We ran DFT (r2SCAN) on MgAu2Sn (Cmcm) and found that its formation energy relative to the convex hull is 66 meV atom⁻¹, its cohesive energy of the solid is 3.28 eV atom⁻¹, its density of states at the Fermi energy is 0.32 per eV per atom, its bare electronic specific heat coefficient γ is 3.04 mJ/(mol K²), its mass density is 11.29 g cm⁻³ and its energy of formation including the spin-orbit interaction is -0.328 eV atom⁻¹.
We ran DFT (r2SCAN) on La3Al4Ge6 (P-3m1) and found that its formation energy relative to the convex hull is 3 meV atom⁻¹, its cohesive energy of the solid is 4.40 eV atom⁻¹, its density of states at the Fermi energy is 0.36 per eV per atom, its bare electronic specific heat coefficient γ is 11.2 mJ/(mol K²) and its mass density is 5.37 g cm⁻³.
When Y2FeAl2Ga4 (I4/mmm) is calculated with PBEsol+DMFT, the γ_el is 34.299 mJ/(mol K²).
When Ba5Al9 (R-3m) is calculated with DFT (r2SCAN), the formation energy relative to the convex hull is 21 meV atom⁻¹, the cohesive energy of the solid is 3.31 eV atom⁻¹, the density of states at the Fermi energy is 0.35 per eV per atom, the bare electronic specific heat coefficient γ is 11.5 mJ/(mol K²) and the mass density is 3.94 g cm⁻³.